First-principles data

crystal & symmetry & theory & result \\
\hline
trigonal MnI₂ & P-3m1, no. 164 & RPBE & conventional cell volume (3 atoms) 135.0 Å³ \\
tetragonal Ir₁₂FeCo₂ & I4/m, no. 87 & GGA-PBEsol & cell volume 403.0 Å³; number of atoms in the cell 30 \\
orthorhombic Ge₂BiSb₃Se₈ & C222, no. 21 & GGA-PBE & unit-cell volume (28 atoms) 768.7 Å³ \\
TaNb2N3 & R32 & PET-MAD-S 1.6 (machine-learned potential) & unit cell volume (hexagonal axes) 195.7 Å³; number of formula units Z 3 \\
tetragonal SrAg₂Si₂ & I4/mmm, no. 139 & r²SCAN & unit cell volume (Z = 2) 201.9 Å³ \\
tetragonal PtPdGe & P4/nmm, no. 129 & PET-OMat-S (machine-learned potential) & volume of the unit cell 95.22 Å³; number of atoms in the cell 6 \\
triclinic NaB₃O₅ & P1, no. 1 & r²SCAN & unit-cell volume 103.5 Å³; number of formula units Z 1 \\
In3AlSbAs3 & Pmm2 & HSE12+SOC & volume of the unit cell 226.8 Å³; number of atoms in the cell 8; volume per atom 28.35 Å³ \\
monoclinic PS₂ & C2/m, no. 12 & HSE06+D3(BJ) & unit cell volume 454.5 Å³; number of atoms in the cell 24; volume per atom 18.94 Å³ \\
monoclinic MgHg₂Te₃ & Cc, no. 9 & r²SCAN & cell volume 837.5 Å³; number of atoms in the cell 24; volume per atom 34.89 Å³ \\
monoclinic BaSrTi₂O₆ & Pm, no. 6 & vdW-DF-cx & cell volume (10 atoms) 123.6 Å³; volume per atom 12.36 Å³ \\
orthorhombic Mg₆Sn₅Bi & Immm, no. 71 & GGA-PBEsol & unit-cell volume 569.8 Å³; number of atoms in the cell 24 \\
tetragonal PbTiO₂Te & P4/mmm, no. 123 & SevenNet-0 (machine-learned potential) & conventional cell volume 92.56 Å³; number of formula units Z 1 \\
orthorhombic ZrSnSe₄ & Cmmm, no. 65 & PET-OMat-S (machine-learned potential) & cell volume V 333.6 Å³; number of atoms in the cell 12 \\
rhombohedral Ge₂SnTiO₆ & R3m, no. 160 & GGA-PBEsol & cell volume V (hexagonal axes) 383.8 Å³; number of atoms in the cell 30; volume per atom 12.79 Å³ \\
orthorhombic PtSiS & Pbca, no. 61 & r²SCAN & unit cell volume (Z = 8) 398.9 Å³; volume per atom 16.62 Å³ \\